At the SevenNet-l3i5 (machine-learned potential) level, ordered Hf0.5Zr0.5O2 (No. 31) shows a volume of the conventional unit cell of 156.4 Å³ and a number of atoms in the cell of 12.
According to PBEsol, CuCNS (No. 36) has a unit cell volume (16 atoms) of 264.8 Å³ and a volume per atom of 16.55 Å³.
According to r2SCAN+rVV10, Mg3Mn4O8 (R-3m) has a unit cell volume (hexagonal axes, Z = 3) of 465.8 Å³.
At the PBEsol level, BNbO4 (No. 141) shows a unit cell volume (24 atoms) of 211.9 Å³.
At the EAM (force field) level, Zr2Ag (No. 139) (remark: doubtful: it relaxed to a cell whose proportions differ from the given one's by over 8%) shows a unit cell volume of 128.4 Å³ and a number of formula units Z of 2.
According to r2SCAN, MnFeTe2 (P-4m2) has a conventional cell volume of 113.6 Å³ and a number of formula units Z of 1.
At the LDA level, Mg2Ag5Al (Pbam) shows a volume of the conventional unit cell (Z = 2) of 258.4 Å³.
According to r2SCAN+rVV10, Sn4Sb3 (No. 166) has a conventional cell volume (hexagonal axes, 21 atoms) of 609.4 Å³ and a volume per atom of 29.02 Å³.
According to PBEsol, ErOs2 (Fd-3m) has a cell volume (Z = 8) of 414.7 Å³.
At the r2SCAN level, Cu3La3Sb4 (No. 220) shows a unit-cell volume (Z = 4) of 966.8 Å³.
At the PBEsol level, Ga5Al3P3As4Sb (No. 6) shows a unit-cell volume of 359.4 Å³ and a number of formula units Z of 1.
At the r2SCAN level, Th8FeS17 (No. 12) shows a unit-cell volume (52 atoms) of 1251 Å³.
According to MACE-MPA-0 (machine-learned potential), Fe3Co (No. 123) has a unit cell volume (Z = 1) of 47.07 Å³.
At the PBEsol level, MoC (molybdenum monocarbide) (No. 194) shows a cell volume V of 40.94 Å³, a number of formula units Z of 2 and a volume per atom of 10.23 Å³.
According to r2SCAN-L, Ir10MoTa (No. 12) has a volume of the conventional unit cell of 355.8 Å³, a number of atoms in the cell of 24 and a volume per atom of 14.83 Å³.
According to rev-vdW-DF2, VReNbS6 (Cm) has a unit-cell volume (Z = 2) of 317.3 Å³.
According to r2SCAN+rVV10, AuY6Te2 (No. 189) has a unit cell volume of 245.7 Å³ and a number of formula units Z of 1.
According to r2SCAN, NiIrCo2 (F222) has a unit cell volume (Z = 4) of 189.3 Å³.
At the r2SCAN level, ScOs2 (P63/mmc) shows a unit cell volume of 198.6 Å³ and a number of atoms in the cell of 12.
According to r2SCAN, In4Pd3 (No. 166) has a unit cell volume (hexagonal axes, Z = 3) of 444.3 Å³.
At the PBEsol level, AgCu2RbTeSe (No. 8) shows a cell volume of 354.7 Å³ and a number of formula units Z of 2.
According to GFN1-xTB (tight binding), TaW3S4Se4 (P3m1) has a cell volume of 212.8 Å³ and a number of formula units Z of 1.
At the r2SCAN+rVV10 level, Mn4SrRb2P4 (No. 38) shows a conventional cell volume (Z = 2) of 498.3 Å³ and a volume per atom of 22.65 Å³.
At the HSE06 level, InLaSe2 (No. 160) shows a cell volume (hexagonal axes) of 389.0 Å³ and a number of formula units Z of 3.